Computed values

Within r²SCAN, CoFe$_{5}$Ti$_{6}$ (Cmmm, #65) is found to have a theoretical VBM–CBM gap of 0.00 eV. Within PBEsol+D3, Be$_{3}$S$_{8}$Zn$_{5}$ (P3m1, #156) is found to have a theoretical VBM–CBM gap of 2.63 eV.